| crystal | space group | system | theory | remark | result |
|---|---|---|---|---|---|
| VCr₂AlS₆ | No. 146 | - | r2SCAN | - | elastic constant (C11) 176 GPa; elastic constant (C12) 66.9 GPa; elastic constant (C13) 71.0 GPa; elastic constant (C33) 166 GPa; elastic constant (C44) 69.4 GPa; elastic constant (C14) -10.2 GPa |
| MoV₂TiO₆ | No. 146 | - | PBEsol+SOC | - | largest spin moment on one atom 1.670 μB; largest orbital moment on one atom, in size 0.028 μB |
| Ti₆AsN₄ | No. 63 | - | r2SCAN | - | states at the Fermi level per eV per atom of its element (Ti 3d) 0.78; states at the Fermi level per eV per atom of its element (As 4s) 0.005; states at the Fermi level per eV per atom of its element (As 4p) 0.095; states at the Fermi level per eV per atom of its element (N 2p) 0.10 |
| Ir₃FeCa₂Ge₄ | No. 115 | - | r2SCAN | - | sizes of spin moments (with spin-orbit coupling, Fe) 2.69 μB |
| Sc3Zr | Imm2 | - | r2SCAN | metallic, and in good metals electrons carry most of the heat | bulk over shear modulus 1.69; longitudinal sound speed 5.49 km/s; transverse sound speed 3.16 km/s; mean sound speed 3.51 km/s; Debye temperature 361 K; minimum lattice thermal conductivity 0.78 W/(m K) |
| Hg₂K₃Cl₇ | No. 139 | - | r2SCAN+rVV10 | - | hole mass (in the ab plane) 0.84 m_e |
| Mg6ZrS8 | Fm-3m | - | r2SCAN | - | elastic constant (C11) 124 GPa; elastic constant (C12) 40.1 GPa; elastic constant (C44) 49.0 GPa |
| GdNiO2 | P4/mmm | at 4 GPa | r2SCAN | - | net magnetic moment 1.99 μB/atom |
| TaCo₂Se₃ | No. 11 | - | HSE06 | - | computed band gap 0.11 eV |
| AlAg₅ | No. 10 | - | r2SCAN | - | colour CIELAB (L*) 90; colour CIELAB (a*) 3; colour CIELAB (b*) 7; colour CIELAB (C*) 8 |
| ZnPdBa₄ | No. 15 | - | r2SCAN | - | electrons per atom (filled shells, Ba 5p) 6.0; band centre from the Fermi level (filled shells, Ba 5p) -14.49 eV; electrons per atom (filled shells, Pd 4d) 9.7; band centre from the Fermi level (filled shells, Pd 4d) -2.91 eV; electrons per atom (filled shells, Zn 3d) 10; band centre from the Fermi level (filled shells, Zn 3d) -7.24 eV |
| Al₂IrRhFe₂Ti₂(101) | No. 115 | terminated by 2 Fe, with 2 Al beneath, from the bulk band edges | HSE06 | - | surface electron affinity 2.82 eV |
| bixbyite scandium oxide | - | pair made of a substitutional N impurity at the O site and a substitutional Si impurity at the Sc site | HSE06 | - | transition level above valence band (+5/+4) 0.77 eV; transition level below conduction band (+5/+4) 4.93 eV; transition level above valence band (+4/+3) 1.49 eV; transition level below conduction band (+4/+3) 4.21 eV; transition level above valence band (+3/+2) 1.86 eV; transition level below conduction band (+3/+2) 3.83 eV |
| V₂TbK₂RbO₈ | No. 164 | - | r2SCAN | 4f levels left out | energy above hull 0.0 meV/atom; density 3.91 g/cm³ |
| AlGa₂Cu₅ | No. 139 | - | r2SCAN | - | field gradient Vzz (Ga) -0.95 ×10²¹ V/m²; field gradient's asymmetry (Ga) 0.00; quadrupole coupling size (Ga) 3.91 MHz; highest NQR line (Ga) 1.95 MHz; field gradient Vzz (Al) 0.29 ×10²¹ V/m²; field gradient's asymmetry (Al) 0.00 |
| K₄SeTe | No. 166 | - | r2SCAN | doubtful: two programs disagree under PBEsol | hole mass (harmonic mean over directions) 2.270 m_e |